Simulation summary

## PdCu2GeS4 in I-42m, no. 121
r2SCAN meta-GGA results
unit cell volume: 297.0 Å³
number of formula units Z: 2